DFT results

With DFT (r2SCAN), we obtain for Zr3AuZn8 (space group R3m, No. 160) a cell volume (hexagonal axes) of 578.5 Å³ and a number of atoms in the cell of 36. With DFT (r2SCAN), we obtain for SmNiSi3 (space group Cmmm, No. 65) a cell volume (Z = 4) of 334.8 Å³. With DFT (r2SCAN), we obtain for HfNi4Zn8 (space group I4/mmm, No. 139) a cell volume of 343.2 Å³, a number of atoms in the cell of 26 and a volume per atom of 13.20 Å³. With PBE+SOC, we obtain for PbSrNF (space group R3m, No. 160) a cell volume (hexagonal axes) of 258.1 Å³ and a number of formula units Z of 3. With DFT (r2SCAN), we obtain for CaZn2As2 (space group P-3m1) a cell volume of 104.0 Å³ and a number of formula units Z of 1. With DFT (r2SCAN), we obtain for RbEr(SeO3)Cl2 (space group P21/c) a cell volume of 758.1 Å³ and a number of atoms in the cell of 32. With DFT (r2SCAN), we obtain for RaLaFe2O5 (space group Pbam, No. 55) a cell volume of 501.1 Å³, a number of atoms in the cell of 36 and a volume per atom of 13.92 Å³. With DFT-PBE, we obtain for LiSbS2 (space group Pnma, No. 62) a cell volume (16 atoms) of 364.5 Å³ and a volume per atom of 22.78 Å³. Calculations on Ag5PS4ICl (space group Pm, No. 6) with MACE-MPA-0 (machine-learned potential) yield a cell volume (Z = 1) of 287.7 Å³. With r2SCAN+rVV10, we obtain for Sr3Al2As4 (space group Pnnm, No. 58) a cell volume of 484.0 Å³ and a number of atoms in the cell of 18. With DFT-PBEsol, we obtain for Hf2Co (space group I4/mcm, No. 140) a cell volume (12 atoms) of 208.0 Å³. With DFT-PBEsol, we obtain for Zr3IrRh2Zn3 (space group P-62m) a cell volume of 147.1 Å³, a number of atoms in the cell of 9 and a volume per atom of 16.35 Å³. Calculations on Sr3Ca3Pd4 (space group Amm2) with DFT (r2SCAN) yield a cell volume of 551.6 Å³ and a number of formula units Z of 2. Calculations on AgCuSn (space group I4/mmm, No. 139) with DFT (LDA) yield a cell volume (Z = 4) of 206.3 Å³. Calculations on Sc3AlN4 (space group Pmmm, No. 47) with DFT-PBEsol yield a cell volume of 84.10 Å³ and a number of formula units Z of 1. Calculations on cristobalite-like BPO4 with DFT-PBEsol yield a cell volume of 128.3 Å³ and a number of atoms in the cell of 12.